DFT results

Calculations on cubic Mg4Ag3PtSb4 (P-43m, no. 215) with DFT-PBEsol yield a volume of the unit cell (12 atoms) of 264.0 Å³.

With DFT (r2SCAN), we obtain for Pd5Sn (R32) a volume of the unit cell (hexagonal axes) of 281.4 Å³, a number of formula units Z of 3 and a volume per atom of 15.63 Å³.

Calculations on monoclinic Li3ScBr6 (C2, no. 5) with hybrid DFT (HSE06) yield a volume of the unit cell (20 atoms) of 525.8 Å³.

With r2SCAN+rVV10, we obtain for orthorhombic Ni2In3Bi (Fmm2, no. 42) a volume of the unit cell (24 atoms) of 454.2 Å³ and a volume per atom of 18.93 Å³.

With DFT (r2SCAN), we obtain for orthorhombic TiSi2N4 (Pnma, no. 62) a volume of the unit cell (Z = 4) of 280.6 Å³ and a volume per atom of 10.02 Å³.

Calculations on trigonal B3As2Sb (P3m1, no. 156) with DFT (r2SCAN) yield a volume of the unit cell (Z = 1) of 91.18 Å³ and a volume per atom of 15.20 Å³.

Calculations on trigonal Li2TaN2F (P-3m1, no. 164) with optB86b-vdW yield a volume of the unit cell (6 atoms) of 59.46 Å³.

Calculations on triclinic KCo(CO3)(PO4) (P-1, no. 2) with r2SCAN+U yield a volume of the unit cell of 268.2 Å³ and a number of atoms in the cell of 22.

Calculations on hexagonal close-packed Tc with DFT-PBEsol yield a volume of the unit cell (2 atoms) of 27.95 Å³.

Calculations on rhombohedral RbVCl3F3 (R3m, no. 160) with r2SCAN+rVV10 yield a volume of the unit cell (hexagonal axes) of 530.2 Å³ and a number of atoms in the cell of 24.

With r2SCAN+U, we obtain for Rb3Co3F14 (C2/m) a volume of the unit cell of 707.6 Å³ and a number of atoms in the cell of 40.

Calculations on orthorhombic PSCl2F (Pnma, no. 62) with r2SCAN+rVV10 yield a volume of the unit cell (20 atoms) of 492.2 Å³.

Calculations on LaRu2AsP (I4mm) with DFT (r2SCAN) yield a volume of the unit cell (Z = 2) of 184.0 Å³ and a volume per atom of 18.40 Å³.

Calculations on rhombohedral Ba2MgAlBO6 (R3m, no. 160) with SevenNet-l3i5+D3(BJ) (machine-learned potential) yield a volume of the unit cell (hexagonal axes, 33 atoms) of 446.3 Å³ and a volume per atom of 13.52 Å³.

Calculations on kesterite AgCuZnSnSe4 with HSE06+D3 yield a volume of the unit cell of 380.8 Å³ and a number of formula units Z of 2.

Calculations on 2H-AlP with DFT (LDA) yield a volume of the unit cell (Z = 2) of 80.34 Å³.

Calculations on cubic Fr2RbScAt6 (Fm-3m, no. 225) with r2SCAN+rVV10 yield a volume of the unit cell (40 atoms) of 2096 Å³.

With DFT (r2SCAN), we obtain for tetragonal CrNi2PtN (P4/mmm, no. 123) a volume of the unit cell of 56.29 Å³ and a number of atoms in the cell of 5.

With DFT (LDA), we obtain for NbTiSe4 (Cmmm) a volume of the unit cell of 268.1 Å³, a number of atoms in the cell of 12 and a volume per atom of 22.34 Å³.

With revTPSS, we obtain for half-Heusler ZrRuTe a volume of the unit cell (Z = 4) of 244.6 Å³.

Calculations on orthorhombic WMnB2 (Amm2, no. 38) with DFT (r2SCAN) yield a volume of the unit cell of 76.48 Å³ and a number of atoms in the cell of 8.

With rev-vdW-DF2, we obtain for rhombohedral B2NP (R3m, no. 160) a volume of the unit cell (hexagonal axes, 12 atoms) of 106.5 Å³.

Calculations on tetragonal CuBiOTe (P4/nmm, no. 129) with DFT-PBE yield a volume of the unit cell of 161.9 Å³ and a number of formula units Z of 2.

With vdW-DF-cx, we obtain for rock-salt ScN (Fm-3m, no. 225) a volume of the unit cell (8 atoms) of 90.06 Å³ and a volume per atom of 11.26 Å³.

Calculations on L12 Fe3Ni (Pm-3m, no. 221) with PET-OMat-S (machine-learned potential) yield a volume of the unit cell (Z = 1) of 41.78 Å³.

With DFT-PBEsol, we obtain for 15R-ZnS (R3m, no. 160) a volume of the unit cell (hexagonal axes, Z = 15) of 577.2 Å³.

With DFT-PBE, we obtain for trigonal MgCdZnTe3 (P3m1, no. 156) a volume of the unit cell of 400.6 Å³, a number of atoms in the cell of 12 and a volume per atom of 33.38 Å³.

Calculations on hexagonal Sr3(BO3)P (P63/mmc, no. 194) with DFT (r2SCAN) yield a volume of the unit cell of 305.6 Å³ and a number of formula units Z of 2.

With hybrid DFT (HSE06), we obtain for monoclinic CoTlSi (P21/m, no. 11) a volume of the unit cell of 98.14 Å³, a number of formula units Z of 2 and a volume per atom of 16.36 Å³.

With DFT (r2SCAN), we obtain for orthorhombic Pd14AuGe (Amm2, no. 38) a volume of the unit cell of 482.9 Å³, a number of atoms in the cell of 32 and a volume per atom of 15.09 Å³.

With DFT (r2SCAN), we obtain for Zr2PtNiGe2 (R3m) a volume of the unit cell (hexagonal axes, Z = 3) of 327.7 Å³.

With SevenNet-0 (machine-learned potential), we obtain for cubic Sb (Pm-3m, no. 221) a volume of the unit cell of 29.98 Å³ and a number of atoms in the cell of 1.